Calculations on In0.1875Ga0.8125As0.875Sb0.125/In0.25Ga0.75As on AlP0.5625Sb0.4375(001) with HSE06 + spin-orbit coupling yield a barrier height for electrons going from In0.1875Ga0.8125As0.875Sb0.125 to In0.25Ga0.75As of -0.065 eV, a barrier height for holes going from In0.1875Ga0.8125As0.875Sb0.125 to In0.25Ga0.75As of 0.140 eV, a calculated band gap E_g of In0.1875Ga0.8125As0.875Sb0.125 of 0.788 eV and a calculated band gap E_g of In0.25Ga0.75As of 0.863 eV.

Calculations on ZrV5Mo6 [Immm] with r²SCAN yield an ε″ (interband, 3 eV) of 24 and an ε″ (interband, 5 eV) of 15.